Calculated properties

formula & symmetry & case & method & remark & result \\
\hline
rhombohedral intermetallic BaRh$_{2}$Sn & R$\bar{3}$m, #166 & - & HSE12s & - & computed band gap 0.00 eV \\
orthorhombic C$_{20}$H$_{10}$N$_{4}$O$_{4}$ & Cmce, #64 & - & DFT-HSE06 & - & computed least direct gap 2.51 eV; computed band gap with spin-orbit coupling 2.51 eV \\
VPd8Al2 & C2/m & - & DFT-r2SCAN & - & states at the Fermi level per eV per atom of its element (V 3d) 1.34; states at the Fermi level per eV per atom of its element (Pd 4d) 0.25; states at the Fermi level per eV per atom of its element (Al 3p) 0.28 \\
Nb3MoTe8 & Pm & - & r2SCAN+rVV10 & - & states at the Fermi level per eV per atom of its element (Nb 4d) 0.46; states at the Fermi level per eV per atom of its element (Mo 4d) 0.53; states at the Fermi level per eV per atom of its element (Te 5s) 0.004; states at the Fermi level per eV per atom of its element (Te 5p) 0.090 \\
SrCaS2 & I41/amd & - & DFT-PBEsol & doubtful & mean electron effective mass 0.40 m_e \\
monoclinic As2 Co2 O7 & Cm, #8 & - & r2SCAN+U & - & energy above hull 19 meV/atom; density 4.82 g/cm³ \\
orthorhombic intermetallic Mn$_{3}$Fe$_{3}$Ga$_{2}$ & Pmmm, #47 & - & DFT-r2SCAN & - & formation energy -0.11 eV/atom \\
tetragonal chromium zirconium tantalum oxide CrZrTaO$_{6}$ & P4$_{2}$nm, #102 & - & r2SCAN+U & - & energy above hull 32 meV/atom; density 6.72 g/cm³; formation energy with spin-orbit coupling -3.163 eV/atom \\
Ca3Si2P4 & P21/c & holes & r2SCAN+SOC & The undoped crystal's own electrons and holes change the coefficient by 10 μV/K or more up to 10¹⁸ per cm³ at 900 K, and the second set's often at heavier doping and lower temperature too. Those values hang on the gap, and on giving electrons and holes the same relaxation time. r2SCAN usually makes a gap too narrow. HSE06 gives these bands a gap of 1.52 eV & Seebeck coefficient at 600 K (doping 1e+18 per cm³) 547 μV/K; Seebeck coefficient at 600 K (doping 1e+19 per cm³) 350 μV/K; Seebeck coefficient at 600 K (doping 1e+20 per cm³) 164 μV/K; Seebeck coefficient at 600 K (doping 1e+21 per cm³) 64 μV/K \\
CsBiSe2 & R3m & - & r2SCAN+rVV10 shifted to the HSE06 gap & - & computed onset above band gap 0.62 eV; onset of direct absorption at 10 per μm 2.51 eV; direct absorption at 589 nm 0.42 per μm; efficiency of an ideal solar cell 0.5 μm thick by direct absorption 13.7 % \\
rhombohedral ordered GeS$_{0.4}$Se$_{0.4}$Te$_{0.2}$ & R3m, #160 & - & PET-OMat-S (machine-learned potential) & - & lowest optical phonon at the zone centre (negative if imaginary) 37.06 cm⁻¹; mean lattice thermal conductivity at 300 K 1.161 W/(m K); lattice thermal conductivity across the c axis at 300 K 1.414 W/(m K); lattice thermal conductivity along the c axis at 300 K 0.656 W/(m K); mean lattice thermal conductivity at 300 K with a single isotope of each element 1.167 W/(m K) \\
rhombohedral intermetallic Sr$_{2}$RhGa & R3m, #160 & - & r2SCAN+rVV10 & - & unscreened plasma energy of free electrons 3.81 eV; least unscreened plasma energy over polarisations 3.04 eV; lowest plasmon 5.28 eV; plasmonic quality −ε1/ε2 at 633 nm 0.35; sunlight absorbed by an opaque piece 42 %; daylight through a 10 nm film 42 % \\
orthorhombic intermetallic NbAuLi & Cmme, #67 & - & DFT-PBEsol & - & lowest optical phonon at the zone centre (negative if imaginary) 41.46 cm⁻¹ \\
monoclinic intermetallic Ca$_{2}$Rh$_{2}$Zn & C2/c, #15 & - & DFT-r2SCAN & - & width of hyperbolic range 0.00 eV; mean interband ε2 from 800 to 2500 nm 28 \\
monoclinic intermetallic TiPtZn$_{2}$ & P2$_{1}$/m, #11 & - & DFT-r2SCAN & - & states at Fermi level with spin-orbit coupling 0.39 per eV per atom; cohesive energy with spin-orbit coupling 3.77 eV/atom \\
tetragonal Ba1 N1 O2 Ta1 & P4mm, #99 & - & DFT-HSE06 & - & volume 14.2 Å³/atom \\
tetragonal barium oxide Ba$_{2}$O & P4/nmm, #129 & (100) facet, half a layer of Ba$_{2}$O termination above Ba$_{2}$O & r2SCAN+rVV10 & - & work function 2.20 eV \\
rhombohedral B15 K7 O30 Sr1 Y2 & R32, #155 & - & DFT-r2SCAN & - & computed least direct gap 5.09 eV \\
rhombohedral strontium lanthanum iron oxide SrLaFe$_{2}$O$_{6}$ & R32, #155 & - & r2SCAN+U & - & unscreened plasma energy of free electrons 2.50 eV; lowest plasmon 1.31 eV; width of clear window above plasmon 0.00 eV; sunlight absorbed by an opaque piece 74 %; daylight through a 10 nm film 79 %; width of hyperbolic range 0.00 eV \\
monoclinic intermetallic Rh$_{3}$Pt$_{4}$Cu$_{2}$ & C2/m, #12 & - & DFT-r2SCAN & - & nearest neighbours (Rh–Cu) 2.67 Å; nearest neighbours (Rh–Rh) 2.67 Å; nearest neighbours (Pt–Cu) 2.69 Å; nearest neighbours (Rh–Pt) 2.69 Å \\
Mg4CdTl3 & P4/mmm & (110) surface & DFT-r2SCAN & - & surface energy 0.48 J/m2 \\
monoclinic B10 Ba4 Cl1 F2 Na1 O18 & P2$_{1}$/c, #14 & - & DFT-r2SCAN & - & mean Bader charge (Na) 0.89 e; mean Bader charge (Ba) 1.69 e; mean Bader charge (B) 2.43 e; mean Bader charge (O) -1.63 e; mean Bader charge (Cl) -0.82 e; mean Bader charge (F) -0.86 e \\
ZnSc2GeO6 & R3 & - & DFT-r2SCAN & signs depend on the cell's orientation & second-harmonic coefficient (d33) -2.43 pm/V; second-harmonic coefficient (d31) 2.19 pm/V; second-harmonic coefficient (d11) 1.41 pm/V; second-harmonic coefficient (d22) 0.15 pm/V \\
monoclinic lithium vanadium oxide Li$_{3}$V$_{5}$O$_{8}$ & C2/m, #12 & - & r2SCAN+U shifted to the HSE06 gap & - & onset of direct absorption at 10 per μm 1.20 eV \\